First-principles data

* SrHgHf7O16 [R3]: PBE0 unit cell volume (hexagonal axes) 933.0 Å³, number of formula units Z 3
* Sc2ZrIn [P4/mmm]: HSE unit cell volume (Z = 1) 92.86 Å³, volume per atom 23.22 Å³
* Sn2Si3CGe4 [Imm2]: GFN1-xTB (tight binding) unit cell volume (20 atoms) 433.3 Å³
* HfCo2PtSi4 [Pm]: GGA-PBE unit cell volume 111.3 Å³, number of formula units Z 1
* CaCu3Ir4O12 [Im-3]: r²SCAN unit cell volume 414.8 Å³, number of atoms in the cell 40
* Y5Co2In4 [Pbam]: r²SCAN unit cell volume (22 atoms) 518.1 Å³
* Nb6GaSn [Pm-3]: r²SCAN unit cell volume 143.2 Å³, number of atoms in the cell 8, volume per atom 17.90 Å³
* PtPd2Al [P4/mmm]: r²SCAN unit cell volume (Z = 1) 58.27 Å³
* Ba2ScTaO6 [P4/mmm]: HSE unit cell volume (Z = 1) 139.7 Å³, volume per atom 13.97 Å³
* In3AlSb4 [Pm]: HISS unit cell volume 263.4 Å³, number of formula units Z 1, volume per atom 32.93 Å³
* CaNi2Si2 [I4/mmm]: r²SCAN+rVV10 unit cell volume 150.1 Å³, number of atoms in the cell 10, volume per atom 15.01 Å³
* ZrPd2Si3 [I4/mmm]: r²SCAN unit cell volume 388.4 Å³, number of formula units Z 4
* Si2GeSn [P3m1]: GGA-PBEsol unit cell volume 96.24 Å³, number of atoms in the cell 4
* Sc5Co4Sb [P4/mmm]: r²SCAN (remark: doubtful) unit cell volume (Z = 1) 171.9 Å³, volume per atom 17.19 Å³
* SrFe2O6 [P-31m]: r²SCAN (remark: not the ground state) unit cell volume 111.7 Å³, number of atoms in the cell 9
* NbWSe2Te2 [P3m1]: rev-vdW-DF2 unit cell volume 284.5 Å³, number of formula units Z 2, volume per atom 23.71 Å³
* Ti2AuGa [P42/mmc]: r²SCAN unit cell volume 128.8 Å³, number of formula units Z 2
* As2TeS2 [P21/c]: r²SCAN+rVV10 unit cell volume 522.0 Å³, number of formula units Z 4
* LaYPd6 [P63/mmc]: r²SCAN unit cell volume (16 atoms) 287.5 Å³
* post-perovskite calcium iridate: PET-OMat-S (machine-learned potential) unit cell volume 232.7 Å³, number of atoms in the cell 20
* La3S4 [I-43d]: GGA-PBEsol unit cell volume (Z = 4) 638.4 Å³
* NbWTe4 [Cm]: rev-vdW-DF2 unit cell volume 309.9 Å³, number of formula units Z 2, volume per atom 25.83 Å³
* Ba (barium) [I4/mmm]: PET-OMat-S (machine-learned potential) unit cell volume 128.4 Å³, number of atoms in the cell 2
* SrLiSi [P63/mmc]: PET-OMat-S (machine-learned potential) unit cell volume (Z = 2) 149.2 Å³